ZnCo₂Mo (P4/mmm, #123) by r²SCAN -> plasma frequency 4.99 eV, rms Fermi velocity ⟨v_F²⟩^(1/2) 5.10 ×10⁵ m/s, ρ_0 × λ 10.4 ×10⁻¹⁶ Ω m², minimum unscreened plasma frequency 3.69 eV, ω_p,max 5.53 eV, product of bulk resistivity and mean free path (ρ_0λ) along the optimal axis 8.35 ×10⁻¹⁶ Ω m²
Ba2GeTe2Se2 (P21/m), Fe on Ge's site by HSE06 -> (0/-1) level relative to the valence band maximum 0.32 eV, (0/-1) level's depth below the conduction band minimum 1.23 eV
Cd₂HgS₂Se (R3m, #160), on the lattice of HgZn2S2Se by HSE06 -> average nearest-neighbor distance 2.440 Å, mean distance between the cadmium site and the 4 closest atoms 2.442 Å
InPd₆V (001) (P4/mmm, #123), PdIn termination above 2 Pd by r²SCAN -> work function 4.2 eV
orthorhombic BaCl2 (Pnma) by r2SCAN+rVV10 -> nearest-neighbour bond length d(Ba–Cl) 3.05 Å
Au₂PtMgO₄ (P2/m, #10) by r²SCAN -> ω_LO,max 670 cm-1
Zn₃SeS₂ (Cc, #9), N_S defect, site 4a at 0.39 0.25 0.63 by HSE06 -> (0/-1) level relative to the valence band maximum 0.10 eV, (0/-1) level's depth below the conduction band minimum 2.89 eV
CaB₂C₆ (Fmm2, #42) by r²SCAN -> G 89 GPa, tensile modulus 220 GPa